{"compound": "Hf2GaN", "space_group": "R3m", "system": "(11-20) surface, 9.5 Å film", "method": "r²SCAN", "DOS near EF (about ±0.2 eV) [states/eV per atom]": 0.490}
{"compound": "MoPtRh", "space_group": "I4mm", "method": "vdW-DF-cx", "DOS near EF (about ±0.2 eV) [states/eV per atom]": 0.809, "Fermi velocity averaged over the Fermi surface [10⁵ m/s]": 4.878}
{"compound": "CuPtW", "space_group": "P-6m2", "method": "HSE06", "DOS near EF (about ±0.2 eV) [states/eV per atom]": 0.308, "Fermi velocity averaged over the Fermi surface [10⁵ m/s]": 6.401, "Voigt–Reuss–Hill shear modulus [GPa]": 115.2, "Hill-averaged Young's modulus [GPa]": 303.2, "C11 [GPa]": 466.2, "C12 [GPa]": 215.9}
{"compound": "AlH6Nd", "space_group": "R-3m", "method": "r²SCAN", "DOS near EF (about ±0.2 eV) [states/eV per atom]": 0.693, "spin polarization around the Fermi energy [%]": 100, "highest spin moment of any atom [Bohr magnetons]": 2.714}
{"compound": "Ca4CdSn2", "space_group": "R-3m", "method": "OFR2", "DOS near EF (about ±0.2 eV) [states/eV per atom]": 0.167}
{"compound": "InS2Te (10-10)", "space_group": "R-3m", "system": "6.5 Å film", "method": "r²SCAN", "remark": "doubtful", "DOS near EF (about ±0.2 eV) [states/eV per atom]": 0.276}
{"compound": "Ag2CoAl3", "space_group": "P4/mmm", "system": "on the lattice of Ir2CoAl3", "method": "r²SCAN", "DOS near EF (about ±0.2 eV) [states/eV per atom]": 0.399}
{"compound": "CGe2Si2", "space_group": "Imm2", "system": "-1.2% biaxial strain in the (100) plane", "method": "TM", "DOS near EF (about ±0.2 eV) [states/eV per atom]": 0.079}
{"compound": "In2GaTe2Se", "space_group": "I4mm", "method": "LDA", "DOS near EF (about ±0.2 eV) [states/eV per atom]": 0.471}
{"compound": "MoV4", "space_group": "I4/m", "method": "GGA-PBEsol", "DOS near EF (about ±0.2 eV) [states/eV per atom]": 1.357, "Voigt–Reuss–Hill shear modulus [GPa]": 49.58, "Hill-averaged Young's modulus [GPa]": 138.0, "C11 [GPa]": 296.4, "C12 [GPa]": 185.6, "C13 [GPa]": 151.8}
{"compound": "AgF4Mg (0 0 1)", "space_group": "P21/c", "system": "10.8 Å film", "method": "r²SCAN", "DOS near EF (about ±0.2 eV) [states/eV per atom]": 0.661}
{"compound": "In2PdSc (1 1 0)", "space_group": "C2/m", "system": "11.2 Å film", "method": "vdW-DF2", "DOS near EF (about ±0.2 eV) [states/eV per atom]": 0.765}
{"compound": "Lu3Ni2Rh", "space_group": "P4/mmm", "system": "on the lattice of Sc3RhNi2", "method": "r²SCAN+rVV10", "DOS near EF (about ±0.2 eV) [states/eV per atom]": 0.507}
{"compound": "Hf3PtSb2Zr3", "space_group": "P-62m", "system": "+1% biaxial strain in the (11-20) plane, other dimensions held", "method": "GGA-PBEsol", "DOS near EF (about ±0.2 eV) [states/eV per atom]": 0.624, "ΔE vs. the undeformed cell [meV per atom]": 3.864, "mean in-plane stress (negative in compression) [GPa]": 2.887}
{"compound": "IrNiSi4", "space_group": "R-3m", "system": "+0.8% uniaxial strain along [0001]", "method": "r²SCAN", "DOS near EF (about ±0.2 eV) [states/eV per atom]": 0.184}
{"compound": "AlHfNi6", "space_group": "P4/mmm", "system": "on the lattice of HfNi6Sn", "method": "LDA", "DOS near EF (about ±0.2 eV) [states/eV per atom]": 0.767}